* KLuCdTe3 (Cmcm, No. 63): r²SCAN+rVV10 unit cell volume 791.8 Å³, number of formula units Z 4
* V2WRu (Fm-3m, No. 225): PBEsol unit cell volume 217.8 Å³, number of formula units Z 4
* TiIn (P4/mmm): GAM unit cell volume 39.02 Å³, number of atoms in the cell 2, volume per atom 19.51 Å³
* SnPbMg2Se2Te2 (P3m1, No. 156): PBEsol unit cell volume (8 atoms) 246.5 Å³